Computed values

With r2SCAN+rVV10, we obtain for TaNbSb₂ (C2/m, No. 12) a cell volume of 1023 Å³ and a number of formula units Z of 12.
Calculations on La4Ti3O12 (P-1) with DFT-r2SCAN yield a conventional cell volume of 247.2 Å³ and a number of atoms in the cell of 19.